{"formula": "Ruddlesden-Popper strontium orthotitanate", "sg": "#139", "case": "gap: HSE06", "xc": "Meep, on r²SCAN with the gap of HSE06", "best focus (BF) difference between two pitches on the photomask [nm]": 14.4, "photomask dense-line image contrast [%]": 100}
{"formula": "cubic ZrRuRhAl", "sg": "#216", "case": "gap: HSE06", "xc": "Meep, on r²SCAN", "best focus (BF) difference between two pitches on the photomask [nm]": 9.1, "photomask dense-line image contrast [%]": 93.0}